Simulation summary

With r2SCAN+U, we obtain for the (211) surface of FeMoF6 (space group Imma) an E_surf of 0.54 J m-2.

Calculations on CuAu₄Al₃ (space group I4/mmm) with r²SCAN yield a Cu-site Vzz of -0.09 ×10²¹ V/m², a Cu quadrupolar asymmetry parameter ηQ of 0.00, a magnitude of the Cu quadrupole coupling constant of 0.504 MHz and a highest NQR transition frequency for Cu of 0.252 MHz.

Calculations on LaMn₂SiN (space group Cmcm) (temp. 600 K) with r²SCAN yield a size of cubic forces relative to harmonic forces in per cent for classical thermal motion of 23, a four-phonon scattering as a percentage of all scattering of heat-carrying phonons of 6 and a percentage of κ_lat carried by phonon coherences of 3.

Calculations on Li₂PbSnCl₆ (space group R3) with HSE yield a calculated energy gap of 4.41 eV.